Simulation summary

With r2SCAN meta-GGA, we obtain for half-Heusler LiMgP a volume of the conventional unit cell of 215.3 Å³ and a number of formula units Z of 4.

With r2SCAN meta-GGA, we obtain for La3Mo2N6 (space group #139) a volume of the conventional unit cell of 320.1 Å³, a number of atoms in the cell of 22 and a volume per atom of 14.55 Å³.